{"formula": "hafnon (hafnium silicate)", "xc": "LDA", "unit cell volume (Z = 4) [Å³]": 252.0, "volume per atom [Å³]": 10.50}
{"formula": "argyrodite-type Ag7AsS6", "xc": "LDA", "unit-cell volume (56 atoms) [Å³]": 1063}
{"formula": "TlWF7", "sg": "R3", "xc": "r²SCAN+rVV10", "volume of the conventional unit cell (hexagonal axes, 27 atoms) [Å³]": 386.6}
{"formula": "SnGeSi4", "sg": "No. 156", "xc": "PET-OMAD-S (machine-learned potential)", "unit cell volume [Å³]": 135.5, "number of formula units Z": 1, "volume per atom [Å³]": 22.58}
{"formula": "lanthanum aluminate", "sg": "No. 140", "xc": "RPBE", "unit cell volume [Å³]": 227.6, "number of formula units Z": 4}
{"formula": "Mn2Li8ON4", "sg": "No. 87", "xc": "r²SCAN+rVV10", "unit-cell volume [Å³]": 260.7, "number of formula units Z": 2}
{"formula": "Zn2CaRb2Se3S", "sg": "No. 8", "xc": "r²SCAN+D4", "unit cell volume (Z = 2) [Å³]": 486.9, "volume per atom [Å³]": 27.05}
{"formula": "potassium azide", "sg": "No. 12", "xc": "r²SCAN", "cell volume [Å³]": 162.6, "number of formula units Z": 2, "volume per atom [Å³]": 20.32}
{"formula": "MoPt3Zn2", "sg": "P4/mmm", "xc": "r²SCAN+D3(BJ)-ATM", "unit cell volume (6 atoms) [Å³]": 86.51}
{"formula": "SnNaRb2OF5", "sg": "No. 107", "xc": "r²SCAN", "cell volume [Å³]": 326.2, "number of atoms in the cell": 20, "volume per atom [Å³]": 16.31}
{"formula": "CsCl-type CsBr", "sg": "Pm-3m", "xc": "GGA-PBEsol", "volume of the conventional unit cell (Z = 1) [Å³]": 76.59, "volume per atom [Å³]": 38.30}
{"formula": "Mg4STe3", "sg": "No. 156", "xc": "PBEsol+U", "cell volume [Å³]": 243.2, "number of formula units Z": 1}
{"formula": "yttrium nickel boride YNi4B4", "sg": "No. 86", "xc": "r²SCAN", "cell volume V (Z = 2) [Å³]": 186.7}
{"formula": "GaLa2SbO7", "sg": "No. 74", "xc": "r²SCAN", "cell volume [Å³]": 585.6, "number of atoms in the cell": 44}
{"formula": "Au-Ag-Sn compound Au3AgSn3", "sg": "No. 8", "xc": "r²SCAN", "unit cell volume (14 atoms) [Å³]": 310.8}
{"formula": "Pb-Sn compound Pb3Sn", "sg": "No. 12", "xc": "GGA-PBEsol", "unit cell volume (Z = 2) [Å³]": 233.6}
{"formula": "InSbS4", "sg": "No. 10", "xc": "r²SCAN+rVV10", "conventional cell volume [Å³]": 138.1, "number of formula units Z": 1}
{"formula": "KAgBr2", "sg": "P4/nmm", "xc": "mBEEF", "unit cell volume [Å³]": 272.6, "number of formula units Z": 2}
{"formula": "manganese telluride", "sg": "No. 225", "xc": "GGA-PBE", "remark": "not the ground state", "volume of the conventional unit cell [Å³]": 187.5, "number of formula units Z": 4}
{"formula": "magnesium cadmium tin telluride MgCdSn8Te10", "sg": "No. 83", "xc": "GGA-PBEsol", "cell volume [Å³]": 604.2, "number of formula units Z": 1, "volume per atom [Å³]": 30.21}
{"formula": "K3AuGe4", "sg": "Pmmn", "xc": "r²SCAN", "unit cell volume (16 atoms) [Å³]": 485.1, "volume per atom [Å³]": 30.32}
{"formula": "Si2CGe", "sg": "No. 8", "xc": "CHGNet 0.3.0 (machine-learned potential)", "remark": "doubtful: it relaxed to a cell whose proportions differ from the given one's by over 8%", "unit-cell volume (16 atoms) [Å³]": 235.6, "volume per atom [Å³]": 14.73}
{"formula": "MgGeAs2", "sg": "I-42d", "xc": "r²SCAN", "unit cell volume (16 atoms) [Å³]": 394.2}
{"formula": "HfCuGe", "sg": "P63/mmc", "xc": "PET-OMat-S (machine-learned potential)", "cell volume V (6 atoms) [Å³]": 97.34}